Calculated properties

[r2SCAN] Y6C3Se2 in C2/m: elastic modulus c44 = 57.0 GPa, elastic modulus c55 = 59.6 GPa, elastic modulus c66 = 62.8 GPa, elastic modulus c15 = -11.7 GPa, elastic modulus c25 = 12.5 GPa, elastic modulus c35 = 0.6 GPa
[r2SCAN+rVV10] Ba3Pd2Bi7 in Cmmm, No. 65: elastic modulus c44 = 13.3 GPa, elastic modulus c55 = 18.4 GPa, elastic modulus c66 = 11.3 GPa
[r2SCAN] Ba2In6Sn3 in P-62m, No. 189 (remark: elastically unstable): elastic modulus c11 = 33.5 GPa, elastic modulus c12 = 42.4 GPa, elastic modulus c13 = 28.6 GPa, elastic modulus c33 = 49.2 GPa, elastic modulus c44 = -1.3 GPa
[r2SCAN+rVV10] C6H6N2O4S in P21, No. 4: elastic modulus c46 = 2.7 GPa
[r2SCAN+U] BaMn3(PO4)3 in Imma: elastic modulus c11 = 187 GPa, elastic modulus c12 = 84.2 GPa, elastic modulus c13 = 62.1 GPa, elastic modulus c22 = 151 GPa, elastic modulus c23 = 59.1 GPa, elastic modulus c33 = 190 GPa
[r2SCAN+U] cobalt orthosilicate (Co2SiO4) in Imma, No. 74: elastic modulus c44 = 77.1 GPa, elastic modulus c55 = 82.7 GPa, elastic modulus c66 = 77.4 GPa
[r2SCAN] Ho2Pt in Pnma, No. 62: elastic modulus c11 = 107 GPa, elastic modulus c12 = 56.3 GPa, elastic modulus c13 = 57.8 GPa, elastic modulus c22 = 122 GPa, elastic modulus c23 = 63.9 GPa, elastic modulus c33 = 122 GPa
[r2SCAN] AlTeS2 in R-3m, No. 166 (remark: elastically unstable): elastic modulus c11 = 92.3 GPa, elastic modulus c12 = 78.4 GPa, elastic modulus c13 = 30.7 GPa, elastic modulus c33 = 246 GPa, elastic modulus c44 = 1.9 GPa, elastic modulus c14 = 5.1 GPa
[r2SCAN] CaMg5Se6 in C2/m: elastic modulus c11 = 120 GPa, elastic modulus c12 = 34.9 GPa, elastic modulus c13 = 34.3 GPa, elastic modulus c22 = 119 GPa, elastic modulus c23 = 33.8 GPa, elastic modulus c33 = 121 GPa
[r2SCAN] BaCdO2 in Pnma, No. 62: elastic modulus c44 = 37.6 GPa, elastic modulus c55 = 33.9 GPa, elastic modulus c66 = 38.3 GPa
[r2SCAN] ScMg2Al in Pmmm, No. 47: elastic modulus c44 = 46.9 GPa, elastic modulus c55 = 65.8 GPa, elastic modulus c66 = 69.2 GPa
[r2SCAN] MgTi5Co6 in Immm, No. 71: elastic modulus c44 = 93.2 GPa, elastic modulus c55 = 88.8 GPa, elastic modulus c66 = 94.4 GPa
[r2SCAN] C-type RhP3O9 in Cc, No. 9: elastic modulus c11 = 138 GPa, elastic modulus c12 = 51.0 GPa, elastic modulus c13 = 31.9 GPa, elastic modulus c22 = 126 GPa, elastic modulus c23 = 45.3 GPa, elastic modulus c33 = 98.8 GPa
[r2SCAN] MgPd5S in P4/mmm: elastic modulus c11 = 208 GPa, elastic modulus c12 = 136 GPa, elastic modulus c13 = 108 GPa, elastic modulus c33 = 223 GPa, elastic modulus c44 = 41.3 GPa, elastic modulus c66 = 80.2 GPa
[r2SCAN] Rh4Si5 in P21/m: elastic modulus c46 = 3.7 GPa
[r2SCAN] BaSrAuIn in Amm2, No. 38: elastic modulus c44 = 10.1 GPa, elastic modulus c55 = 13.0 GPa, elastic modulus c66 = 13.7 GPa
[r2SCAN] La4O3N2 in C2/m, No. 12: elastic modulus c11 = 146 GPa, elastic modulus c12 = 49.0 GPa, elastic modulus c13 = 75.2 GPa, elastic modulus c22 = 177 GPa, elastic modulus c23 = 62.0 GPa, elastic modulus c33 = 134 GPa
[r2SCAN] MgPtCuAu in Pmmm, No. 47: elastic modulus c11 = 193 GPa, elastic modulus c12 = 118 GPa, elastic modulus c13 = 119 GPa, elastic modulus c22 = 224 GPa, elastic modulus c23 = 130 GPa, elastic modulus c33 = 222 GPa
[r2SCAN] CsCl-type MgPd in Pm-3m, No. 221 (remark: elastically unstable): elastic modulus c11 = 95.3 GPa, elastic modulus c12 = 108 GPa, elastic modulus c44 = 58.7 GPa
[r2SCAN+rVV10] MgMnTe2 in P-4m2, No. 115: elastic modulus c11 = 60.1 GPa, elastic modulus c12 = 25.7 GPa, elastic modulus c13 = 35.5 GPa, elastic modulus c33 = 50.7 GPa, elastic modulus c44 = 17.3 GPa, elastic modulus c66 = 7.8 GPa
[r2SCAN] ZrCuGe in Pnma, No. 62: elastic modulus c44 = 104 GPa, elastic modulus c55 = 81.8 GPa, elastic modulus c66 = 90.5 GPa
[r2SCAN] Co2VAl in Fm-3m, No. 225: elastic modulus c11 = 322 GPa, elastic modulus c12 = 148 GPa, elastic modulus c44 = 154 GPa
[r2SCAN] Mg2PtGa6 in C2/m: elastic modulus c46 = -5.8 GPa
[r2SCAN] calcium metagermanate (CaGeO3) in P-1, No. 2: elastic modulus c45 = 1.4 GPa, elastic modulus c46 = -8.2 GPa, elastic modulus c56 = -1.8 GPa